DFT results

According to HSEsol, VCoGe2 (P4/nmm, #129) has a unit cell volume (Z = 2) of 103.2 Å³.
According to PET-MAD-S 1.6 (machine-learned potential), RbNb2O5 (Cmmm) has a conventional cell volume of 205.0 Å³ and a number of formula units Z of 2.
According to MACE-MPA-0 (machine-learned potential), NbMo2CN2 (P3m1, #156) has a cell volume of 62.87 Å³, a number of atoms in the cell of 6 and a volume per atom of 10.48 Å³.
At the r2SCAN level, FrNa2Cu3P2 (R-3m, #166) shows a unit cell volume (hexagonal axes, 24 atoms) of 567.3 Å³.
At the LDA level, Sn2SbTaO6 (Pmm2, #25) shows a conventional cell volume (10 atoms) of 150.6 Å³ and a volume per atom of 15.06 Å³.
At the r2SCAN level, Rh4As3Te2 (R3m) shows a volume of the conventional unit cell (hexagonal axes, 27 atoms) of 532.2 Å³.
According to r²SCAN+rVV10, Na3LiTeO5 (P-1) has a conventional cell volume (Z = 2) of 229.8 Å³ and a volume per atom of 11.49 Å³.
According to MACE-MPA-0 (machine-learned potential), FeGaO3 (R32) has a unit-cell volume (hexagonal axes) of 310.2 Å³, a number of atoms in the cell of 30 and a volume per atom of 10.34 Å³.